Computed values

Crystal  Space group  Method  Distance to the convex hull [meV/atom]  Atomisation energy per atom [eV/atom]  Density of states at the Fermi level [per eV per atom]  Sommerfeld parameter γ from the bare DOS at E_F [mJ/(mol K²)]  Theoretical density [g/cm³]  Formation energy with SOC [eV/atom]
cubic AuBiEuSr  F-43m  r2SCAN+rVV10  52  3.64  0.04  0.36  8.96  -0.944